First-principles data

formula & functional & result \\
\hline
Cmcm Pd3S(001) on F-43m AlSb(110) & r2SCAN+rVV10 & minimum distance across the interface d$_{min}$ 2.45 Å \\
P63/mmc Zn(0001) on P3121 AlPO4(0001) & r2SCAN+rVV10 & minimum distance across the interface d$_{min}$ 1.93 Å; interface dipole (ID) -0.26 eV \\
Pm-3m ScAl$_{3}$(100)/C2/m Lu$_{2}$Si$_{2}$O$_{7}$(110) interface & r2SCAN+rVV10 & minimum distance across the interface d$_{min}$ 2.20 Å; interface dipole (ID) 0.820 eV \\
I4/mcm Ta5Si3(101) on I-42d CuInTe2(110), fit 2 & r2SCAN+rVV10 & minimum distance across the interface d$_{min}$ 2.40 Å; interface dipole (ID) -0.645 eV \\
Fd-3m LiGa(111)/Cm AlGa$_{3}$N$_{4}$(010) [wurtzite (11-20)] interface & r2SCAN+rVV10 & minimum distance across the interface d$_{min}$ 1.84 Å; interface dipole (ID) -1.69 eV \\
Ibam Na$_{3}$AgO$_{2}$(001)/Cmc2$_{1}$ Bi$_{2}$SiO$_{5}$(100) interface & r2SCAN+rVV10 & minimum distance across the interface d$_{min}$ 2.10 Å \\
I-42d SiO$_{2}$(101)/P6$_{3}$mc BeO(11-20) interface & r2SCAN+rVV10 & minimum distance across the interface d$_{min}$ 1.51 Å \\
Fm-3m Au(111) on R-3m KLaTe2(10-14) & r2SCAN+rVV10 & minimum distance across the interface d$_{min}$ 2.88 Å; interface dipole (ID) 1.55 eV \\
Cmc2$_{1}$ WP$_{2}$(010)/P4$_{2}$/mnm MgH$_{2}$(100) interface, fit 2 & r2SCAN+rVV10 & minimum distance across the interface d$_{min}$ 1.46 Å; interface dipole (ID) 1.80 eV \\
Im-3m Fe(100)/I4/mcm SrS$_{2}$(112) interface & r2SCAN+rVV10 & minimum distance across the interface d$_{min}$ 2.29 Å; interface dipole (ID) 0.96 eV \\
I4$_{1}$md NbAs(103)/R-3c LaAlO$_{3}$(11-20) interface & r2SCAN+rVV10 & minimum distance across the interface d$_{min}$ 2.04 Å; interface dipole (ID) 0.94 eV \\
Pm-3m Ni$_{3}$Ge(111)/Fm-3m CaF$_{2}$(111) interface & r2SCAN+rVV10 & minimum distance across the interface d$_{min}$ 2.18 Å; interface dipole (ID) 0.95 eV \\
Fm-3m Au(100)/P6$_{3}$/mmc CuScO$_{2}$(10-10) interface & r2SCAN+rVV10 & minimum distance across the interface d$_{min}$ 2.32 Å; interface dipole (ID) 0.720 eV \\
Pnma Co2Si(001) on P63/m Ca5P3O12F(10-11) & r2SCAN+rVV10 & minimum distance across the interface d$_{min}$ 1.75 Å; interface dipole (ID) 1.34 eV \\
Pm-3m ThRh$_{3}$(110)/I4/mmm Bi$_{2}$O$_{2}$Te(103) interface & r2SCAN+rVV10 & minimum distance across the interface d$_{min}$ 2.30 Å \\
Fd-3m LuRh$_{2}$(100)/P6$_{3}$mc AlN(11-20) interface & r2SCAN+rVV10 & minimum distance across the interface d$_{min}$ 2.04 Å; interface dipole (ID) -0.353 eV \\